Calculations on BaCdSn (Imm2, orthorhombic) with r2SCAN yield a conventional cell volume of 385.4 Å³ and a number of formula units Z of 4.
With r2SCAN, we obtain for cubic ceria a conventional cell volume (12 atoms) of 160.8 Å³ and a volume per atom of 13.40 Å³.
With r2SCAN, we obtain for Fe3Pt13 (Amm2, orthorhombic) a conventional cell volume (32 atoms) of 477.4 Å³.
With r2SCAN, we obtain for Cs2Os2O9 (P1, triclinic) a conventional cell volume (Z = 1) of 253.9 Å³ and a volume per atom of 19.53 Å³.
Calculations on TiTa4C5 (R-3m, rhombohedral) with r2SCAN yield a conventional cell volume (hexagonal axes, 30 atoms) of 327.9 Å³.
With r2SCAN+rVV10, we obtain for YCuTe2 (P3m1, trigonal) a conventional cell volume of 110.9 Å³ and a number of formula units Z of 1.
With r2SCAN, we obtain for MgNiIrGa (F-43m) a conventional cell volume of 215.0 Å³, a number of atoms in the cell of 16 and a volume per atom of 13.44 Å³.
Calculations on PbSnTe2 (R-3m, rhombohedral) with PBE yield a conventional cell volume (hexagonal axes) of 415.8 Å³, a number of atoms in the cell of 12 and a volume per atom of 34.65 Å³.
Calculations on Sc7Ge2Te2 (Imm2, orthorhombic) with PET-MAD-S 1.6 (machine-learned potential) yield a conventional cell volume of 491.9 Å³ and a number of formula units Z of 2.
With PET-OMat-S (machine-learned potential), we obtain for Ru3Co4Cu (Cm) a conventional cell volume of 195.5 Å³, a number of formula units Z of 2 and a volume per atom of 12.22 Å³.
Calculations on HgSnZnSe3 (P3m1, trigonal) with PET-OMat-S (machine-learned potential) yield a conventional cell volume of 142.7 Å³ and a number of atoms in the cell of 6.
Calculations on Eu2LuNbO6 (P2_1/c, monoclinic) with r2SCAN yield a conventional cell volume of 271.2 Å³, a number of atoms in the cell of 20 and a volume per atom of 13.56 Å³.
Calculations on Ge2SbAlTe5 (P3m1, trigonal) with LDA yield a conventional cell volume (Z = 1) of 238.5 Å³ and a volume per atom of 26.50 Å³.
Calculations on TiCo6Al6 (Immm, orthorhombic) with PET-OMat-S (machine-learned potential) yield a conventional cell volume of 335.6 Å³ and a number of atoms in the cell of 26.
Calculations on Mo4Cr3N7 (C2/m, monoclinic) with SevenNet-l3i5 (machine-learned potential) yield a conventional cell volume of 266.2 Å³, a number of formula units Z of 2 and a volume per atom of 9.507 Å³.
Calculations on Cd4Se3S (P-43m) with LDA yield a conventional cell volume (8 atoms) of 213.7 Å³ and a volume per atom of 26.72 Å³.